Simulation summary

- wurtzite BeS (space group P63mc): r2SCAN volume of the conventional unit cell 57.96 Å³, number of formula units Z 2, volume per atom 14.49 Å³
- HfTiAl4 (space group F-43m): LDA cell volume V 381.1 Å³, number of formula units Z 4
- NaMgSb (space group P4/nmm): rev-vdW-DF2 cell volume V (Z = 2) 163.9 Å³, volume per atom 27.31 Å³
- Y2Ni2O3S3 (space group P-4m2): CHGNet 0.3.0 (machine-learned potential) volume of the conventional unit cell (10 atoms) 160.7 Å³, volume per atom 16.07 Å³
- AgIn2MoS2 (space group P-6m2): r2SCAN+rVV10 unit cell volume 124.6 Å³, number of atoms in the cell 6
- MgCdZn2O4 (space group Pm): optB88-vdW volume of the conventional unit cell (8 atoms) 105.5 Å³, volume per atom 13.19 Å³
- Ti6Zn2AlIn3 (space group I4mm): PBEsol conventional cell volume (24 atoms) 402.9 Å³
- BiInS2 (space group P21/m): r2SCAN+rVV10 volume of the unit cell 211.0 Å³, number of formula units Z 2, volume per atom 26.38 Å³
- PdZrTe2 (space group P3m1): r2SCAN+rVV10 volume of the unit cell 112.0 Å³, number of formula units Z 1
- NaTlO2 (space group R-3m): vdW-DF-cx cell volume V (hexagonal axes, 12 atoms) 163.7 Å³
- Y5N4 (space group I4/mmm): r2SCAN unit cell volume (18 atoms) 295.7 Å³
- BaSeO3 (space group P21/m): r2SCAN cell volume V (10 atoms) 175.1 Å³
- BHS (space group R3m): r2SCAN+rVV10 unit cell volume (hexagonal axes) 115.1 Å³, number of formula units Z 3
- LaPO4 (space group P21/c): HSEsol unit cell volume 300.2 Å³, number of atoms in the cell 24, volume per atom 12.51 Å³
- WCrP2I2 (space group P-6m2): rev-vdW-DF2 volume of the conventional unit cell 119.9 Å³, number of formula units Z 1, volume per atom 19.99 Å³
- Fe3Zn (space group Fm-3m): PBEsol unit-cell volume 185.8 Å³, number of formula units Z 4
- In2MoO3 (space group P-1): r2SCAN unit-cell volume 195.5 Å³, number of atoms in the cell 12
- Ca2VNi3O8 (space group P2/c): PBE+U volume of the conventional unit cell 331.5 Å³, number of atoms in the cell 28
- Rb2CuPd2S4 (space group Pm): r2SCAN+rVV10 unit cell volume (36 atoms) 856.1 Å³, volume per atom 23.78 Å³
- CaAgBi (space group P-6m2): GAM (remark: doubtful: it relaxed to a cell whose proportions differ from the given one's by over 8%) cell volume V 261.3 Å³, number of atoms in the cell 9, volume per atom 29.04 Å³
- Nd2V3O10 (space group I4/mmm): r2SCAN cell volume V 358.5 Å³, number of formula units Z 2
- MgNi2P (space group Pnma): PET-MAD-S 1.6 (machine-learned potential) volume of the unit cell 200.7 Å³, number of formula units Z 4
- CaOsCoC2 (space group I-4m2): PBEsol conventional cell volume (10 atoms) 127.9 Å³
- HfAuCoZn (space group F-43m): SCAN (remark: not the ground state) unit cell volume (16 atoms) 246.6 Å³